Computed values

- Sn5AuSc (No. 123): DFT-LDA calculated band gap 0.00 eV
- La0.25Gd1.75CuO4 (No. 139), disordered solid solution: HSE calculated band gap 2.56 eV
- CaScCu2Ge2 (P-3m1), (11-20) surface, 8.4 Å film: HSE03 calculated band gap 0.00 eV
- Zn2ZrMg (No. 225), (1 1 0) slab, thickness t = 11.5 Å: GGA-PBEsol calculated band gap 0.00 eV
- V5TlS8 (No. 8): r²SCAN calculated band gap 0.29 eV
- SrBaSb2O4Cl2 (No. 38): HISS+SOC calculated band gap 4.51 eV
- rutile SnO2: SCAN calculated band gap 1.68 eV; vs lab value: band gap 3.6 eV (bulk)
- V6InSe8 (No. 2): r²SCAN calculated band gap 0.07 eV
- Cu5Ga (Cmmm): PBEsol+D3(BJ) calculated band gap 0.00 eV
- Al3Cu2CoZrHf2 (No. 38): r²SCAN calculated band gap 0.00 eV
- AlPd2Sr (No. 59), (0 1 0) slab, thickness t = 13.8 Å: r²SCAN calculated band gap 0.00 eV
- Zn3Cu2S4 (No. 8): r²SCAN+rVV10 calculated band gap 0.82 eV